DFT results

hexagonal NiCuSi in P63/mmc by r2SCAN => cell volume 67.14 Å³, number of atoms in the cell 6, volume per atom 11.19 Å³
MgCu2-type SrAl2 in Fd-3m by PET-OMat-S (machine-learned potential) => cell volume (Z = 8) 568.4 Å³